Within r²SCAN, the cubic ScTiRu2 (110) surface (space group Fm-3m, cubic) (outermost layer ScTiRu2, subsurface ScTiRu2) is found to have a mean in-plane tensile surface stress of 2.3 N/m. the monoclinic K2NiZr2F12·6H2O (001) surface (space group P2_1/c, monoclinic) (outermost layer H, subsurface 2 F) was studied in r2SCAN+U, where its mean in-plane tensile surface stress equals 0.4 N/m. Within r²SCAN, the (010) surface plane of orthorhombic copper disulphide (CuS2) (space group Pnnm, orthorhombic) (outermost layer S, subsurface Cu) is found to have a mean in-plane tensile surface stress of 2.1 N/m. the orthorhombic Ca3In2P4 (100) surface (space group Pnnm, orthorhombic) (outermost layer half a plane of Ca, subsurface In) was studied in r²SCAN, where its mean in-plane tensile surface stress equals 0.4 N/m.